Simulation summary

Calculations on sodium arsenide (NaAs) (space group P212121, #19) with r2SCAN yield a 4s orbital population per As atom (occupied states) of 1.7, an occupied As 4s band center relative to the valence band maximum of -10.49 eV, a 4p orbital population per As atom (occupied states) of 3.9 and an occupied As 4p band center relative to the valence band maximum of -2.52 eV.